Simulation summary

rhombohedral KIO₃
functional: r2SCAN
remark: without LO-TO splitting
highest zone-center phonon: 746 cm⁻¹